DFT results

Compound & Space group & Method & Result \\
\hline
CaHfN2 & R-3m & r²SCAN & volume of the conventional unit cell (hexagonal axes, Z = 3) 156.0 Å³ \\
ordered Ba$_2$Si$_{0.5}$Ge$_{0.5}$Te$_4$ & #6 & r²SCAN & unit-cell volume 540.6 Å³; number of atoms in the cell 14 \\
cadmium mercury zinc sulfide (Cd$_2$HgZn$_2$S$_5$) & #160 & HSE & unit-cell volume (hexagonal axes) 699.5 Å³; number of formula units Z 3 \\
calcium lanthanum oxide (CaLa$_2$O$_4$) & #227 & AM05 & cell volume V (Z = 8) 1031 Å³ \\
hafnium molybdenum titanium nitride (HfMoTi$_2$N$_4$) & #99 & GGA-PBEsol & unit cell volume (8 atoms) 80.26 Å³ \\
WTeO$_6$ & #10 & r²SCAN & volume of the conventional unit cell (Z = 3) 350.7 Å³; volume per atom 14.61 Å³ \\
Ti$_2$Ni$_2$In intermetallic & #127 & r²SCAN & unit cell volume (10 atoms) 147.3 Å³; volume per atom 14.73 Å³ \\
ordered Mg$_{0.5}$Zn$_{0.5}$S & #141 & BEEF-vdW & unit cell volume 279.8 Å³; number of atoms in the cell 16 \\
CdAgCuGeS$_3$Se & #1 & BEEF-vdW & conventional cell volume (Z = 1) 186.8 Å³ \\
ordered Cd$_{0.5}$Hg$_{0.25}$Zn$_{0.25}$Te & #115 & PET-MAD-S 1.6 (machine-learned potential) & conventional cell volume 268.0 Å³; number of atoms in the cell 8 \\
lanthanum scandium oxide (La$_2$Sc$_4$O$_9$) & #12 & r²SCAN & cell volume (30 atoms) 387.9 Å³ \\
Al$_2$GaAsSb$_2$ & #8 & LDA & unit cell volume (Z = 2) 313.0 Å³ \\
W$_2$SSe$_3$ & #156 & GFN1-xTB (tight binding) & cell volume 109.9 Å³; number of formula units Z 1; volume per atom 18.32 Å³ \\
lanthanum cobalt nickel carbide (LaCo$_2$NiC) & #123 & HSE & cell volume 63.41 Å³; number of formula units Z 1 \\
TaW$_6$ intermetallic & #139 & GGA-PBE & conventional cell volume 229.3 Å³; number of atoms in the cell 14 \\
Ac2PtTe & P63/mmc & r2SCAN+rVV10 & cell volume V 274.4 Å³; number of formula units Z 2 \\
Hg$_5$S$_2$Se$_2$Te & #119 & PET-OMAD-S+D3(BJ) (machine-learned potential) & conventional cell volume 550.2 Å³; number of formula units Z 2 \\
Na$_{12}$V$_4$O$_{17}$ & #1 & r²SCAN & cell volume 472.9 Å³; number of atoms in the cell 33; volume per atom 14.33 Å³ \\
ReMoS$_2$Te$_2$ & #44 & GGA-PBEsol & unit cell volume 509.2 Å³; number of atoms in the cell 24 \\
Cu$_{10}$Ag$_{12}$Li$_{12}$Se$_3$I$_{32}$ & #3 & r2SCAN+rVV10 & cell volume V 2220 Å³; number of atoms in the cell 69; volume per atom 32.17 Å³ \\
neodymium telluride (NdTe$_2$) & #129 & r2SCAN+D4 & unit cell volume (Z = 2) 184.6 Å³ \\
lutetium telluride (Lu$_2$Te$_7$) & #12 & r2SCAN+rVV10 & conventional cell volume (Z = 4) 1203 Å³ \\
Ti$_4$CuGa$_5$ intermetallic & #83 & r²SCAN & unit cell volume 150.9 Å³; number of atoms in the cell 10 \\
CuLuSrSe$_2$S & #63 & r²SCAN & volume of the conventional unit cell (24 atoms) 541.9 Å³; volume per atom 22.58 Å³ \\